First-principles data

## Rb$_{2}$CdTiO$_{4}$ (I$\bar{4}$), wavelength: 1064
at 1064 nm, r²SCAN carried to HSE06's gap by Miller's rule results
maximum phase-matched d$_{eff}$ at 1064 nm: 3.11 pm/V
nonlinear optical figure of merit d²/n³ for phase matching at 1064 nm: 1.82 pm²/V²
powder SHG coefficient at 1064 nm: 3.07 pm/V
maximum second-order NLO coefficient d with the second harmonic co-polarized with the 1064 nm pump: 4.19 pm/V

## SnH$_{2}$B$_{2}$O$_{5}$ (Cm), wavelength: 1064
at 1064 nm, r²SCAN carried to HSE06's gap by Miller's rule results
maximum phase-matched d$_{eff}$ at 1064 nm: 1.40 pm/V
nonlinear optical figure of merit d²/n³ for phase matching at 1064 nm: 0.325 pm²/V²
powder SHG coefficient at 1064 nm: 1.46 pm/V
maximum second-order NLO coefficient d with the second harmonic co-polarized with the 1064 nm pump: 2.77 pm/V